Computed values

Calculations on Sr2AgSb (Fm-3m) with r2SCAN+rVV10 yield a bulk elastic modulus of 38 GPa. With r2SCAN, we obtain for AuTiZn4 (P6/mmm, #191) a titanium electric field gradient (Vzz) of -3.84 ×10²¹ V/m², a Ti quadrupolar asymmetry parameter ηQ of 0.18, a magnitude of CQ(Ti) of 22.9 MHz, a highest nuclear quadrupole resonance frequency of titanium of 4.89 MHz, a zinc electric field gradient (Vzz) of 4.87 ×10²¹ V/m² and a Zn quadrupolar asymmetry parameter ηQ of 0.05.